Calculated properties

MACE-MPA-0 (machine-learned potential) run on ZrW2NbC4 (space group C2/m) finished: conventional cell volume (Z = 2) = 181.3 Å³
LDA run on GaAl2P3 (space group P3m1) finished: volume of the conventional unit cell (Z = 1) = 119.4 Å³
PET-MAD-S 1.6+D3(BJ) (machine-learned potential) run on Sr2YAgF8 (space group I4/mmm) finished: cell volume V (Z = 2) = 359.9 Å³, volume per atom = 15.00 Å³
PET-OMat-S (machine-learned potential) run on rhombohedral Ba4In3Mg (space group R-3m) finished: unit cell volume (hexagonal axes, 24 atoms) = 949.8 Å³
PBEsol run on orthorhombic BST 50/50 (space group Pmm2) finished: unit cell volume = 122.9 Å³, number of atoms in the cell = 10
r2SCAN run on orthorhombic N2ZnZr (space group Pna21) finished: unit cell volume (16 atoms) = 216.8 Å³
PBE run on InAlAs2 (space group P3m1) finished: conventional cell volume = 105.6 Å³, number of atoms in the cell = 4
r2SCAN run on Hf2SiC (space group P4/mmm) finished: volume of the conventional unit cell = 63.05 Å³, number of formula units Z = 1, volume per atom = 15.76 Å³
HSE06 run on monoclinic AuClCsF (space group C2/m) finished: volume of the unit cell (16 atoms) = 626.1 Å³
r²SCAN-L run on orthorhombic barium orthothiosilicate (space group Ama2) finished: unit cell volume (28 atoms) = 789.4 Å³
PBEsol run on Ta3V3Si2 (space group R32) finished: volume of the unit cell (hexagonal axes, Z = 3) = 348.1 Å³
HSE06 run on monoclinic CGeSn4 (space group Cm) finished: conventional cell volume (Z = 2) = 305.9 Å³
r²SCAN+rVV10 run on trigonal O6Sc2SnTi (space group P-3) finished: conventional cell volume = 543.2 Å³, number of formula units Z = 4
PBEsol run on Mg3Hf2ZrIr3Al3 (space group Imm2) finished: cell volume = 388.7 Å³, number of formula units Z = 2
r2SCAN run on monoclinic KNb5O8 (space group C2/m) finished: cell volume V = 729.1 Å³, number of formula units Z = 4
r2SCAN run on K2BaOsO6 (space group R-3) finished: unit-cell volume (hexagonal axes) = 502.8 Å³, number of atoms in the cell = 30